With r²SCAN+rVV10, we obtain for Pd$_{2}$SnTe$_{3}$ (P$\bar{3}$m1, trigonal) a states at Fermi level with spin-orbit coupling of 0.58 per eV per atom.

With r²SCAN, we obtain for Ni4InSn6 (I-42m) a states at Fermi level with spin-orbit coupling of 0.53 per eV per atom.

Calculations on OsOI$_{2}$Cl (C2/m, monoclinic) with r²SCAN+rVV10 yield a states at Fermi level with spin-orbit coupling of 0.46 per eV per atom.

Calculations on ordered TiCoIrGa$_{0.5}$Al$_{0.5}$ (P$\bar{4}$m2, tetragonal) with r²SCAN yield a states at Fermi level with spin-orbit coupling of 0.29 per eV per atom.

With r²SCAN, we obtain for NiPt (P2/m, monoclinic) a states at Fermi level with spin-orbit coupling of 0.61 per eV per atom and a cohesive energy with spin-orbit coupling of 4.95 eV/atom.

With r²SCAN, we obtain for Au$_{5}$Ga$_{2}$Ge$_{2}$ (C2/m, monoclinic) a states at Fermi level with spin-orbit coupling of 0.37 per eV per atom.

Calculations on CoRh$_{12}$Ir$_{3}$ (P4/mmm, tetragonal) with r²SCAN yield a states at Fermi level with spin-orbit coupling of 1.07 per eV per atom and a cohesive energy with spin-orbit coupling of 5.44 eV/atom.

With r²SCAN, we obtain for Ca$_{4}$Pt$_{3}$Ag (Pmm2, orthorhombic) a states at Fermi level with spin-orbit coupling of 0.27 per eV per atom.